[r2SCAN] Ti5NbMn4 [P4/mmm]: E above hull = 19 meV/atom, E_coh = 4.36 eV/atom, density of states at the Fermi level = 0.86 per eV per atom, unrenormalized Sommerfeld coefficient γ_0 = 20.3 mJ/(mol K²), mass density = 6.36 g/cm³
[r2SCAN] hexagonal Nb4ZnC2As [P-6m2, No. 187]: E above hull = 60 meV/atom, E_coh = 6.24 eV/atom, density of states at the Fermi level = 0.33 per eV per atom, unrenormalized Sommerfeld coefficient γ_0 = 6.32 mJ/(mol K²), mass density = 7.70 g/cm³